compound  method  remark  result  observed
Ag (111) on a ZrO₂ (210) (polar orthorhombic hafnia type) substrate  r2SCAN+rVV10 with HSE06 band edges  -  electron barrier 2.15 eV  -
amorphous Y0.9B0.1O1.5 on GaN  r2SCAN with hybrid band edges  a learned potential made the glass; this method failed a lab check: barrier for electrons  electron barrier 1.495 eV  -
Pm-3m VIr3(110) on Pnma CaTiO3(100)  r2SCAN+rVV10 with HSE06 band edges  this method failed a lab check: a barrier's change between two metals on one substrate  electron barrier 0.50 eV; hole barrier 3.43 eV  -
cubic TaC (100)/GaSe (0001) [P6₃/mmc] stack  r2SCAN+rVV10 with HSE06 band edges  this method failed a lab check: a barrier's change between two metals on one substrate  electron barrier 0.137 eV; hole barrier 1.66 eV  -
Ca/InAlAs₂ (001) stack  r2SCAN with HSE06 band edges  this method failed a lab check: a barrier's change between two contacts on one III–V crystal; this method failed a lab check: a barrier's change between two nitrides or other such compounds on Si or Ge  electron barrier 0.0906 eV; hole barrier 1.27 eV  -
rhombohedral Ti₂O₃ (0001)/orthorhombic YAlO₃ (110) stack  r2SCAN+rVV10 with HSE06 band edges  this method failed a lab check: a barrier's change between two metals on one substrate  electron barrier 2.82 eV; hole barrier 4.53 eV  -
NiSi₂/Si (100) stack, with Al segregation  r2SCAN with HSE06 band edges  this method failed its lab check  electron barrier 0.39 eV; hole barrier 0.73 eV  -
Pm-3m Ti3AlN(100) on P4/n SrBr2(001)  r2SCAN+rVV10 with HSE06 band edges  this method failed a lab check: a barrier's change between two metals on one substrate  electron barrier 1.72 eV; hole barrier 3.79 eV  -
orthorhombic CaAg (010)/trigonal La₂O₂S (0001) stack  r2SCAN+rVV10 with HSE06 band edges  this method failed a lab check: a barrier's change between two metals on one substrate  electron barrier 0.44 eV; hole barrier 3.64 eV  -
monolayer MoSSe (Se side down) on PdTe2  r2SCAN+rVV10 with HSE06 band edges  this method failed a lab check: a barrier's change between two contacts, against spectra  electron barrier 1.08 eV; hole barrier 0.870 eV  -
Pd on Si(111)  r2SCAN with HSE06 band edges  -  electron barrier 0.62 eV; hole barrier 0.49 eV  Pd on Si: Schottky barrier for electrons 0.8 eV (300 K, n-type, highest reported value), Schottky barrier for holes 0.38 eV (p-type)
Rh(001) on Sc2Si2O7(110) (thortveitite structure)  r2SCAN+rVV10 with HSE06 band edges  -  electron barrier 2.36 eV  -
L12 ScRh₃ (111)/TiO₂ (101) [P4₂/mnm] stack  r2SCAN+rVV10 with HSE06 band edges  this method failed a lab check: a barrier's change between two metals on one substrate  electron barrier 0.536 eV; hole barrier 2.84 eV  -
rhombohedral NiS (022̄1)/chalcopyrite AgAlTe₂ (101) stack  r2SCAN+rVV10 with HSE06 band edges  this method failed a lab check: a barrier's change between two metals on one substrate  electron barrier 1.46 eV; hole barrier 0.502 eV  -
Fm-3m Al(110) on Cmcm Sr3Sn2O7(100), fit 2  r2SCAN+rVV10 with HSE06 band edges  this method failed a lab check: a barrier's change between two metals on one substrate  electron barrier -0.209 eV; hole barrier 4.34 eV  -
Fm-3m Al(111) on R-3m Ba3As2O8(0001), fit 2  r2SCAN+rVV10 with HSE06 band edges  this method failed a lab check: a barrier's change between two metals on one substrate  electron barrier 2.71 eV; hole barrier 3.56 eV  -
TaN (101̄0) [P6̄m2]/zinc-blende ZnTe (110) stack  r2SCAN+rVV10 with HSE06 band edges  this method failed a lab check: a barrier's change between two metals on one substrate  electron barrier 1.70 eV; hole barrier 0.334 eV  -
ScSi/α-Ga₂O₃ (112̄0) stack  r2SCAN with HSE06 band edges  this method failed its lab check  electron barrier 0.17 eV; hole barrier 4.46 eV  -
B2 PrMg (110)/orthorhombic Ca₃GeO (121) stack  r2SCAN+rVV10 with HSE06 band edges  this method failed a lab check: a barrier's change between two metals on one substrate; 4f levels left out  electron barrier 0.487 eV; hole barrier 0.122 eV  -
ML arsenene in contact with PdTe₂  r2SCAN+rVV10 with HSE06 band edges  this method failed a lab check: a barrier's change between two contacts, against spectra  electron barrier 0.98 eV; hole barrier 1.125 eV  -
V₃Si/3C-SiC (100) stack  r2SCAN with HSE06 band edges  this method failed its lab check  electron barrier 0.26 eV; hole barrier 1.96 eV  -
bcc Cr (110)/cubic MgAl₂O₄ (110) stack  r2SCAN+rVV10 with HSE06 band edges  this method failed a lab check: a barrier's change between two metals on one substrate  electron barrier 3.06 eV; hole barrier 4.21 eV  -
orthorhombic CoB (001)/tetragonal MgF₂ (110) stack  r2SCAN+rVV10 with HSE06 band edges  this method failed a lab check: a barrier's change between two metals on one substrate  electron barrier 3.17 eV; hole barrier 6.47 eV  -
La₀.₇Ta₀.₃O₁.₈/InP interface  r2SCAN with hybrid band edges  a learned potential made the glass; this method failed its lab check  electron barrier 2.581 eV; hole barrier 1.76 eV  -
Ti (0001) on a Sr-terminated orthorhombic perovskite-type SrHfO₃ (010) substrate  r2SCAN+rVV10 with HSE06 band edges  -  electron barrier 1.15 eV  -
MoSi₂/ZnSe (110) stack  r2SCAN with HSE06 band edges  this method failed a lab check: a barrier's change between two contacts on one III–V crystal; this method failed a lab check: a barrier's change between two nitrides or other such compounds on Si or Ge  electron barrier 0.98 eV; hole barrier 1.32 eV  -
Pt₃Ga/GaN (101̄0) stack  r2SCAN with HSE06 band edges  this method failed its lab check  electron barrier 1.25 eV; hole barrier 1.90 eV  -
Pd₂Ga/AlGaSb₂ (110) stack  r2SCAN with HSE06 band edges  this method failed its lab check  electron barrier 0.46 eV; hole barrier 0.38 eV  -
cubic HfN (100)/cubic BeS (100) stack  r2SCAN+rVV10 with HSE06 band edges  this method failed a lab check: a barrier's change between two metals on one substrate  electron barrier 1.07 eV; hole barrier 3.01 eV  -
kagome CoSn (202̄1)/trigonal SiO₂ (101̄0) stack  r2SCAN+rVV10 with HSE06 band edges  this method failed a lab check: a barrier's change between two metals on one substrate  electron barrier 3.91 eV; hole barrier 3.96 eV  -
ML HfSe₂ in contact with Ta (111)  r2SCAN+rVV10 with HSE06 band edges  this method failed a lab check: a barrier's change between two contacts, against spectra  electron barrier 0.259 eV; hole barrier 0.877 eV  -
orthorhombic PtSi (100)/4H SiC (0001)A stack  r2SCAN+rVV10 with HSE06 band edges  this method failed a lab check: a barrier's change between two metals on one substrate  electron barrier 1.84 eV; hole barrier 1.30 eV  -